DFT results

| Formula | Symmetry | Case | Theory | Result |
|---|---|---|---|---|
| triclinic La3Mo4O16F | #2 | F vacancy, under the most favorable growth conditions for the defect | r2SCAN with HSE06 band edges | midgap formation energy -0.01 eV |
| hexagonal titanium niobium germanide Ti2NbGe3 | #187 | - | GGA-PBEsol | ρ(300 K) 27 micro-ohm cm |
| orthorhombic Sc-Ni compound Sc2Ni | #62 | - | r²SCAN | worst-axis ρ0λ 30.7 ×10⁻¹⁶ Ω m² |
| Pd0.5Ni0.5Ge | #62 | configurationally random alloy | r²SCAN | heat of mixing 27.8 meV atom⁻¹; ΔH_mix/[x(1 − x)] 0.222 eV per shared site; crystallographic density Dx 8.72 g/cm³; excess volume over the linear Vegard interpolation between end members 0.7 % |